Calculated properties

orthorhombic Cu2SiO3 (space group Imm2) by r2SCAN + SOC (remark: The undoped crystal's own electrons and holes change the coefficient by 10 μV/K or more up to 10¹⁸ per cm³ at 600 K and up to 10¹⁹ at 900 K, and the second set's often at heavier doping and lower temperature too. Those values, of which some even have their sign reversed, hang on the gap, and on giving electrons and holes the same relaxation time. r2SCAN usually makes a gap too narrow. HSE06 gives these bands a gap of 2.34 eV; The holes are so heavy that they may hop rather than move in bands, which the calculation assumes) -> thermopower of the undoped material at 600 K assuming DOS-proportional scattering -765 uV/K, thermopower of the undoped material at 900 K assuming DOS-proportional scattering -499 uV/K
rhombohedral CdAlSbS (space group R3m) by r2SCAN + SOC (remark: The undoped crystal's own electrons and holes change the coefficient by 10 μV/K or more up to 10¹⁸ per cm³ at 600 K and up to 10¹⁹ at 900 K, and the second set's often at heavier doping and lower temperature too. Those values hang on the gap, and on giving electrons and holes the same relaxation time. r2SCAN usually makes a gap too narrow. HSE06 gives these bands a gap of 0.83 eV) -> thermopower of the undoped material at room temperature assuming DOS-proportional scattering -613 uV/K, thermopower of the undoped material at 600 K assuming DOS-proportional scattering -368 uV/K, thermopower of the undoped material at 900 K assuming DOS-proportional scattering -276 uV/K
NiSi3P4 (space group I-42m) by r2SCAN + SOC (remark: The undoped crystal's own electrons and holes change the coefficient by 10 μV/K or more up to 10¹⁹ per cm³ at 600 K and up to 10²⁰ at 900 K, and the second set's often at heavier doping and lower temperature too. Those values hang on the gap, and on giving electrons and holes the same relaxation time. r2SCAN usually makes a gap too narrow. HSE06 gives these bands a gap of 0.90 eV) -> thermopower of the undoped material at room temperature assuming DOS-proportional scattering 233 uV/K, thermopower of the undoped material at 600 K assuming DOS-proportional scattering 47 uV/K, thermopower of the undoped material at 900 K assuming DOS-proportional scattering -19 uV/K
ZnGa2Te3S (space group P1) by HSE06 + SOC -> thermopower of the undoped material at 900 K assuming DOS-proportional scattering -832 uV/K
BiCuO2 (space group P21/m) by r2SCAN + SOC (remark: The undoped crystal's own electrons and holes change the coefficient by 10 μV/K or more up to 10¹⁹ per cm³ at 900 K, and the second set's often at heavier doping and lower temperature too. Those values, of which some even have their sign reversed, hang on the gap, and on giving electrons and holes the same relaxation time. r2SCAN usually makes a gap too narrow. HSE06 gives these bands a gap of 1.75 eV) -> thermopower of the undoped material at 600 K assuming DOS-proportional scattering -788 uV/K, thermopower of the undoped material at 900 K assuming DOS-proportional scattering -523 uV/K
rhombohedral hafnium(IV) selenide (space group R-3m) by r2SCAN + SOC (remark: The undoped crystal's own electrons and holes change the coefficient by 10 μV/K or more up to 10¹⁸ per cm³ at 600 K and up to 10¹⁹ at 900 K, and the second set's often at heavier doping and lower temperature too. Those values hang on the gap, and on giving electrons and holes the same relaxation time. r2SCAN usually makes a gap too narrow. HSE06 gives these bands a gap of 0.83 eV) -> thermopower of the undoped material at room temperature assuming DOS-proportional scattering 671 uV/K, thermopower of the undoped material at 600 K assuming DOS-proportional scattering 295 uV/K, thermopower of the undoped material at 900 K assuming DOS-proportional scattering 162 uV/K
monoclinic Ag2CdSiTe3Se (space group Cm) by r2SCAN + SOC (remark: The undoped crystal's own electrons and holes change the coefficient by 10 μV/K or more up to 10¹⁸ per cm³ at 600 K and up to 10¹⁹ at 900 K, and the second set's often at heavier doping and lower temperature too. Those values hang on the gap, and on giving electrons and holes the same relaxation time. r2SCAN usually makes a gap too narrow. HSE06 gives these bands a gap of 1.01 eV) -> thermopower of the undoped material at room temperature assuming DOS-proportional scattering -969 uV/K, thermopower of the undoped material at 600 K assuming DOS-proportional scattering -498 uV/K, thermopower of the undoped material at 900 K assuming DOS-proportional scattering -323 uV/K
tetragonal titanium diantimonide (space group I4/mcm) by HSE06 + SOC -> thermopower of the undoped material at room temperature assuming DOS-proportional scattering 8 uV/K, thermopower of the undoped material at 600 K assuming DOS-proportional scattering 12 uV/K, thermopower of the undoped material at 900 K assuming DOS-proportional scattering 12 uV/K
hexagonal GST225 (space group P-3m1) by HSE06 + SOC -> thermopower of the undoped material at room temperature assuming DOS-proportional scattering 196 uV/K, thermopower of the undoped material at 600 K assuming DOS-proportional scattering 102 uV/K, thermopower of the undoped material at 900 K assuming DOS-proportional scattering 50 uV/K
tetragonal Ba2AgSbO6 (space group I4/m) by r2SCAN + SOC (remark: The undoped crystal's own electrons and holes change the coefficient by 10 μV/K or more up to 10¹⁸ per cm³ at 600 K and up to 10²⁰ at 900 K, and the second set's often at heavier doping and lower temperature too. Those values, of which some even have their sign reversed, hang on the gap, and on giving electrons and holes the same relaxation time. r2SCAN usually makes a gap too narrow. HSE06 gives these bands a gap of 1.86 eV) -> thermopower of the undoped material at 600 K assuming DOS-proportional scattering -436 uV/K, thermopower of the undoped material at 900 K assuming DOS-proportional scattering -483 uV/K
tetragonal Mg2ZnN2 (space group I4/mmm) by r2SCAN + SOC (remark: The undoped crystal's own electrons and holes change the coefficient by 10 μV/K or more up to 10¹⁸ per cm³ at 600 K and up to 10¹⁹ at 900 K, and the second set's often at heavier doping and lower temperature too. Those values, of which some even have their sign reversed, hang on the gap, and on giving electrons and holes the same relaxation time. r2SCAN usually makes a gap too narrow. HSE06 gives these bands a gap of 1.33 eV) -> thermopower of the undoped material at 600 K assuming DOS-proportional scattering -583 uV/K, thermopower of the undoped material at 900 K assuming DOS-proportional scattering -391 uV/K
monoclinic LaCuSe2 (space group P2_1/c) by r2SCAN + SOC -> thermopower of the undoped material at 600 K assuming DOS-proportional scattering -61 uV/K, thermopower of the undoped material at 900 K assuming DOS-proportional scattering -56 uV/K
BaPt (space group P63/mmc) by HSE06 + SOC -> thermopower of the undoped material at room temperature assuming DOS-proportional scattering -6 uV/K, thermopower of the undoped material at 600 K assuming DOS-proportional scattering 3 uV/K, thermopower of the undoped material at 900 K assuming DOS-proportional scattering 9 uV/K
Tl2SnO3 (space group Pnma) by HSE06 + SOC -> thermopower of the undoped material at 900 K assuming DOS-proportional scattering -679 uV/K
LiGa (space group Fd-3m) by r2SCAN + SOC (remark: The undoped crystal's own electrons and holes change the coefficient by 10 μV/K or more up to 10²⁰ per cm³ at 300 K, up to 10²⁰ at 600 K and up to 10²⁰ at 900 K, and the second set's often at heavier doping and lower temperature too. Those values, of which some even have their sign reversed, hang on the overlap, and on giving electrons and holes the same relaxation time. r2SCAN can close a real gap. HSE06 gives these bands no gap) -> thermopower of the undoped material at room temperature assuming DOS-proportional scattering 106 uV/K, thermopower of the undoped material at 600 K assuming DOS-proportional scattering 89 uV/K, thermopower of the undoped material at 900 K assuming DOS-proportional scattering 74 uV/K
rhombohedral HfNi3 (space group R-3m) by r2SCAN + SOC (remark: The undoped crystal's own electrons and holes change the coefficient by 10 μV/K or more up to 10²¹ per cm³ at 300 K, up to 10²¹ at 600 K and up to 10²¹ at 900 K, and the second set's often at heavier doping and lower temperature too. Those values, of which some even have their sign reversed, hang on the overlap, and on giving electrons and holes the same relaxation time. HSE06 gives these bands no gap) -> thermopower of the undoped material at room temperature assuming DOS-proportional scattering 85 uV/K, thermopower of the undoped material at 600 K assuming DOS-proportional scattering 92 uV/K, thermopower of the undoped material at 900 K assuming DOS-proportional scattering 73 uV/K
rhombohedral CdGa4P4S (space group R3m) by r2SCAN + SOC -> thermopower of the undoped material at 900 K assuming DOS-proportional scattering -153 uV/K
monoclinic molybdic anhydride (space group Pc) by r2SCAN + SOC -> thermopower of the undoped material at 900 K assuming DOS-proportional scattering -613 uV/K
orthorhombic germanium(II) selenide by r2SCAN + SOC (remark: The undoped crystal's own electrons and holes change the coefficient by 10 μV/K or more up to 10¹⁸ per cm³ at 900 K, and the second set's often at heavier doping and lower temperature too. Those values hang on the gap, and on giving electrons and holes the same relaxation time. r2SCAN usually makes a gap too narrow. HSE06 gives these bands a gap of 1.34 eV) -> thermopower of the undoped material at 600 K assuming DOS-proportional scattering -739 uV/K, thermopower of the undoped material at 900 K assuming DOS-proportional scattering -470 uV/K
monoclinic CuAlTeSe (space group Cc) by r2SCAN + SOC -> thermopower of the undoped material at 900 K assuming DOS-proportional scattering -812 uV/K
Cu2MgSiTeSe3 (space group Cm) by HSE06 + SOC -> thermopower of the undoped material at 900 K assuming DOS-proportional scattering -930 uV/K
monoclinic ordered ZnGeAs0.5P1.5 (space group C2) by HSE06 + SOC -> thermopower of the undoped material at 900 K assuming DOS-proportional scattering 310 uV/K
tetragonal disilver sulfate (space group I-42m) by r2SCAN + SOC -> thermopower of the undoped material at 900 K assuming DOS-proportional scattering -670 uV/K
pyrochlore silver metaantimonate by r2SCAN + SOC (remark: The undoped crystal's own electrons and holes change the coefficient by 10 μV/K or more up to 10¹⁸ per cm³ at 600 K and up to 10¹⁹ at 900 K, and the second set's often at heavier doping and lower temperature too. Those values, of which some even have their sign reversed, hang on the gap, and on giving electrons and holes the same relaxation time. r2SCAN usually makes a gap too narrow. HSE06 gives these bands a gap of 2.00 eV; The holes are so heavy that they may hop rather than move in bands, which the calculation assumes) -> thermopower of the undoped material at 600 K assuming DOS-proportional scattering -629 uV/K, thermopower of the undoped material at 900 K assuming DOS-proportional scattering -393 uV/K